DFT results

At the PET-OMat-S (machine-learned potential) level, Hf5CN4 (space group I4/m) shows a volume of the unit cell of 237.0 Å³ and a number of formula units Z of 2.